{"formula": "Cs2NaCdF6", "sg": "Fm-3m", "xc": "GGA-PBEsol", "unit cell volume (40 atoms) [Å³]": 705.4}
{"formula": "FeCo2Ir2ZnGa2", "sg": "Imma", "xc": "r²SCAN", "unit cell volume (Z = 4) [Å³]": 407.7}
{"formula": "strontium monosilicide", "sg": "Cmcm", "xc": "GGA-PBE", "cell volume V (Z = 4) [Å³]": 222.9, "volume per atom [Å³]": 27.86}
{"formula": "In2GaBSb4", "sg": "I-42m", "xc": "r²SCAN", "volume of the conventional unit cell [Å³]": 460.0, "number of formula units Z": 2}
{"formula": "HfTiN", "sg": "P-3m1", "xc": "r²SCAN", "volume of the conventional unit cell [Å³]": 83.82, "number of formula units Z": 2}
{"formula": "RhAuPb4", "sg": "I422", "xc": "GGA-PBEsol", "volume of the conventional unit cell (Z = 2) [Å³]": 279.3}
{"formula": "Ca2Bi2O5", "sg": "P-1", "xc": "HSE", "cell volume (Z = 6) [Å³]": 912.1}
{"formula": "PbBiHg2F7", "sg": "Cmcm", "xc": "HSE", "volume of the conventional unit cell [Å³]": 898.5, "number of formula units Z": 4, "volume per atom [Å³]": 20.42}
{"formula": "Sr2MnTiO6", "sg": "Pm-3m", "xc": "r2SCAN+U", "unit cell volume (Z = 4) [Å³]": 458.4, "volume per atom [Å³]": 11.46}
{"formula": "MnFeGa", "sg": "P4/mmm", "xc": "r²SCAN", "unit cell volume [Å³]": 155.2, "number of atoms in the cell": 12, "volume per atom [Å³]": 12.93}
{"formula": "ZnPtO3", "sg": "R-3", "xc": "vdW-DF-cx", "cell volume V (hexagonal axes) [Å³]": 325.5, "number of formula units Z": 6}
{"formula": "AuHO2", "sg": "Pmn2_1", "xc": "GGA-PBE", "conventional cell volume [Å³]": 82.98, "number of formula units Z": 2, "volume per atom [Å³]": 10.37}
{"formula": "NbFeB4", "sg": "P6/mmm", "xc": "r²SCAN", "volume of the unit cell (6 atoms) [Å³]": 50.34, "volume per atom [Å³]": 8.390}
{"formula": "HfMoS3Te", "sg": "P3m1", "xc": "r2SCAN+rVV10", "unit cell volume [Å³]": 130.3, "number of formula units Z": 1}
{"formula": "iron", "sg": "I4/mmm", "xc": "MACE-MPA-0 (machine-learned potential)", "remark": "doubtful", "unit cell volume [Å³]": 20.59, "number of atoms in the cell": 2, "volume per atom [Å³]": 10.30}
{"formula": "CaAl4S7", "sg": "Pmn2_1", "xc": "r²SCAN", "cell volume V [Å³]": 558.5, "number of atoms in the cell": 24}
{"formula": "Ga2Al3B3N8", "sg": "P-6m2", "xc": "r2SCAN+D3(BJ)", "volume of the unit cell [Å³]": 211.6, "number of atoms in the cell": 16}
{"formula": "Pt3In5", "sg": "P4/nmm", "xc": "r²SCAN", "unit cell volume (Z = 2) [Å³]": 333.6}
{"formula": "Cs2PdBi2", "sg": "Cmcm", "xc": "r2SCAN+rVV10", "unit cell volume [Å³]": 797.2, "number of atoms in the cell": 20}
{"formula": "MgTiIrAl", "sg": "F-43m", "xc": "r²SCAN", "unit cell volume [Å³]": 240.1, "number of formula units Z": 4}
{"formula": "mercury telluride", "sg": "P4_2/mnm", "xc": "r²SCAN", "unit-cell volume [Å³]": 301.3, "number of formula units Z": 4}
{"formula": "LiReBr6", "sg": "C2/m", "xc": "r2SCAN+rVV10", "volume of the unit cell [Å³]": 433.4, "number of formula units Z": 2}
{"formula": "TiTaNbN3", "sg": "C2", "xc": "GGA-PBEsol", "unit cell volume [Å³]": 121.4, "number of atoms in the cell": 12, "volume per atom [Å³]": 10.11}
{"formula": "CrO(PO4)", "sg": "P4/n", "xc": "r²SCAN", "volume of the conventional unit cell [Å³]": 161.4, "number of atoms in the cell": 14, "volume per atom [Å³]": 11.53}